ZnAl2Te4 (space group I-42m), carriers: holes
functional: HSE06 with spin-orbit coupling where it matters, averaged at 300 K, over all directions
avg. mh* at the HSE06 level: 0.54 m_e